Simulation summary

Calculations on arsenic on the germanium site in chalcopyrite BeGeAs2 with r2SCAN with HSE06 band edges yield a zero-phonon transition energy for hole capture by the q = 0 defect of 0.75 eV, a reorganization energy for hole capture by the q = 0 defect of 0.13 eV, an average phonon energy for hole capture in charge state 0 of 29 meV, a lower bound to the Huang-Rhys S factor for hole capture at a centre in charge state 0 of 4.4, a classical energy barrier for hole capture by multiphonon emission at charge 0 of 0.74 eV and a peak photon energy emitted if hole capture by the 0 charge state is radiative of 0.62 eV.
With r2SCAN, we obtain for K2CaZr3O8 in R3m a VB1–VB2 splitting of 0.00 eV.
With r2SCAN, we obtain for Au7Zn2Ga2 in C2/m a Ga quadrupolar coupling constant CQ (absolute value) of 44.0 MHz and a highest ν_NQR(Ga) of 22.0 MHz.
With r2SCAN+rVV10, we obtain for Ti3S4F in C2/m a magnetic moment of 0.07 μB/atom.
Calculations on mobile electrons in InAlSeS2 in Cmc2_1 with HSE06 + spin-orbit coupling yield a Seebeck coefficient α for a doping density of 1e+18/cm³ at 600 K of -430 uV/K, a Seebeck coefficient α for a doping density of 1e+19/cm³ at 600 K of -240 uV/K, a Seebeck coefficient α for a doping density of 1e+20/cm³ at 600 K of -108 uV/K and a Seebeck coefficient α for a doping density of 1e+21/cm³ at 600 K of -75 uV/K.
With r2SCAN, we obtain for TiNbC in R-3m a Ti 3d PDOS at EF (states/eV/Ti atom) of 0.76, a Nb 4d PDOS at EF (states/eV/Nb atom) of 0.65 and a C 2p PDOS at EF (states/eV/C atom) of 0.094.
With r2SCAN, we obtain for Ba5Si2Sb in I4/mcm a slope of ln(magnetic moment) vs. ln(volume) of -0.11 and a hydrostatic bulk modulus of 27.9 GPa.
Calculations on AlVSbO6 in P4_2nm with r2SCAN+U and HSE06 (remark: signs depend on the cell's orientation) yield an e15 coefficient of -0.20 C/m2, an e31 coefficient of 0.00 C/m2 and an e33 coefficient of 0.27 C/m2.
With HSE06 + spin-orbit coupling, we obtain for mobile holes (h⁺) in Sr2ScAlSe5 in Cmc2_1 a Seebeck coefficient α for a doping density of 1e+18/cm³ at 300 K of 483 uV/K, a Seebeck coefficient α for a doping density of 1e+19/cm³ at 300 K of 292 uV/K, a Seebeck coefficient α for a doping density of 1e+20/cm³ at 300 K of 137 uV/K and a Seebeck coefficient α for a doping density of 1e+21/cm³ at 300 K of 33 uV/K.
Calculations on a strontium interstitial in Sr2ZnP2 in Cmc2_1 (in the growth that favours it most) with r2SCAN+rVV10 with HSE06 band edges (remark: further charges may be stable) yield a formation energy in the +2 charge state with the Fermi level at the valence band maximum of 0.65 eV, a formation energy in the +1 charge state with the Fermi level at the valence band maximum of 1.81 eV and a formation energy in the 0 charge state with the Fermi level at the valence band maximum of 3.06 eV.
Calculations on Ti6NbIn in Pm-3 with r2SCAN yield a ΔEf of -0.04 eV per atom.
Calculations on ZnNiSnO4 in Imma (at 300 K) with r2SCAN+U yield a 50% thermal conductivity accumulation frequency at 100 nm grain size of 89 cm^-1 and a 90% thermal conductivity accumulation frequency at 100 nm grain size of 225 cm^-1.
Calculations on R-3 ZnPtF6(01-12) on P21/m ZrS3(001) with r2SCAN+rVV10 with HSE06 band edges yield a VBO (ZnPtF6 relative to ZrS3) of -3.34 eV and a CBO (ZnPtF6 relative to ZrS3) of -1.04 eV.
Calculations on β-divanadium pentoxide in P2_1/m with DD-RSH-CAM yield a calculated lowest direct band-to-band transition energy minus band gap in DD-RSH-CAM of 0.32 eV.
Calculations on HfZrCu in P4/mmm (on the lattice of HfTiCu) with BEEF-vdW yield a calculated band gap of 0.00 eV.
With r2SCAN, we obtain for magnesium metaborate in C2/c (at 600 K) a phononic part of the thermal conductivity of 10 W m⁻¹ K⁻¹, a lattice contribution to thermal conductivity in the isotopically pure limit of 11 W m⁻¹ K⁻¹, a lattice thermal conductivity including grain-boundary scattering (100 nm grains) of 8.7 W m⁻¹ K⁻¹, a lattice thermal diffusivity αL of 2.4 mm²/s, a constant-volume volumetric heat capacity ρc_v of 4.31 MJ/(m³ K) and an anharmonic phonon linewidth as a percentage of phonon frequency (weighted by heat capacity) of 2.2.
With r2SCAN, we obtain for K2PdPuO6 in I4/mmm an electronic density of states N(EF) with SO coupling of 0.34 per eV per atom.
With PBEsol, we obtain for V4Ni in C2/m (+1.5% biaxial strain in the (001) plane) a density of states N(E) averaged over approximately EF ± 0.2 eV of 1.069 states/eV per atom, an E_strained − E_unstrained of 4.701 meV per atom and a half-trace of the in-plane stress tensor (compression negative) of 4.421 GPa.
With HSE06, we obtain for CoInO3 in Pnma a calculated band gap of 3.03 eV.
Calculations on Sr8RhAgAu2 in P2/m with r2SCAN yield an elastic shear modulus of 9.6 GPa, a Young's modulus (Y) of 25.1 GPa, a Poisson's ratio σ of 0.31, a D_calc of 4.43 g/cm3, a hydrostatic bulk modulus of 21.8 GPa and a universal anisotropy index A^U of 0.41.
Calculations on RuO2(100) deposited on Li2Te(110), fit 4 with r2SCAN+rVV10 yield a shortest interfacial contact distance of 1.81 Å and an interface dipole Δ of 0.839 eV.
Calculations on Sc2SeS in R3m with HSE06 yield a calculated band gap of 0.00 eV.
With r2SCAN+rVV10, we obtain for C12H8BrClN2O4 in P-1 a Cl quadrupolar coupling constant CQ (absolute value) of 72.9 MHz and a highest ν_NQR(Cl) of 36.7 MHz.
Calculations on antimony incorporated on the selenium sublattice in beta-indium(II) selenide (in the growth that favours it most) with r2SCAN+rVV10 with HSE06 band edges yield a formation energy in the +1 charge state with the Fermi level at the valence band maximum of 1.79 eV, a formation energy in the 0 charge state with the Fermi level at the valence band maximum of 1.25 eV and a formation energy in the -1 charge state with the Fermi level at the valence band maximum of 1.58 eV.